Simulation summary

- tetragonal Ba3SrTi4O12 (space group I4mm), p-type conduction: r²SCAN+SOC maximum S²σ/τ at 300 K 14 ×10¹⁰ W/(m K² s), maximum S²σ/τ at 600 K 29 ×10¹⁰ W/(m K² s), maximum S²σ/τ at 900 K 47 ×10¹⁰ W/(m K² s)
- NiAg8In5 (space group Amm2), -1% biaxial strain in the (001) plane: PBEsol cell volume per atom 17.9 Å3/atom
- rhombohedral CsRbAl2F8 (space group R-3): r2SCAN magnitude of the Rb quadrupole coupling constant 1.32 MHz, highest NQR transition frequency for Rb 0.662 MHz, EFG tensor eigenvalue V_zz for Al 0.23 ×10²¹ V/m², Al quadrupolar asymmetry parameter η_Q 0.00, magnitude of the Al quadrupole coupling constant 0.831 MHz, highest NQR transition frequency for Al 0.249 MHz
- melt-quenched amorphous GeO (atomic ratio Ge:O = 33.3:66.7), Mn atom occupying a Ge site: HSE06 (remark: this method missed its lab check; a learned potential made the glass) spread (1σ) across sites of the vertical defect level above E_v for charge +1 to 0 0.70 eV, spread (1σ) across sites of the vertical defect level above E_v for charge 0 to +1 0.17 eV, spread (1σ) across sites of the vertical defect level above E_v for charge 0 to -1 0.24 eV, spread (1σ) across sites of the vertical defect level above E_v for charge -1 to 0 0.27 eV, spread (1σ) across sites of the vertical defect level above E_v for charge -2 to -1 0.42 eV
- tetragonal La6Sn3O2 (space group I4/mmm): PBEsol+SOC λ_e-ph 0.30, percentage of the electron-phonon coupling constant λ from the three lowest branches 13 %, T_c 0.00 K, superconducting critical temperature T_c (anisotropic calculation) 0.00 K, phonon-enhanced Sommerfeld coefficient 16 mJ/(K² mol of formula units), spin-summed density of states at the Fermi energy 0.49 per eV per atom
- tetragonal AgCd2GaTe4 (space group I-42m), temp. 300 K: r²SCAN+rVV10 phonon thermal conductivity (κ_ph) 2.0 W/(m K), isotopically pure lattice thermal conductivity 2.1 W/(m K), polycrystalline lattice thermal conductivity (100 nm grain size) 1.1 W/(m K), phonon thermal diffusivity D_ph 1.6 mm²/s, volumetric heat capacity at constant volume 1.24 MJ/(m³ K), heat-capacity-weighted anharmonic linewidth (% of frequency) 3.0
- Ta2O3 (space group P4/m): r2SCAN cell volume per atom 12.1 Å3/atom
- monoclinic KNa3Pa2Se6 (space group C2/m): r²SCAN+rVV10 convex hull distance ΔE_hull 60 meV per atom, cohesive energy 4.40 eV/atom, density 5.26 g/cc, ΔH_f (incl. SOC) -1.539 eV/atom
- tetragonal CoAu3 (space group P4/mmm): PBEsol (remark: not the ground state) lowest zone-centre optic mode frequency (negative when imaginary) 59.67 cm-1
- monoclinic Nd2Zr3N3 (space group P2_1/c): r2SCAN ΔE_f -1.41 eV/atom
- RhSi2 (space group Fm-3m): RPA@r²SCAN ΔE_f -0.40 eV/atom
- orthorhombic TaW2MnB4 (space group Pmm2): r2SCAN magnetisation μ_0M 0.39 T, spin polarization at the Fermi level 0.0 %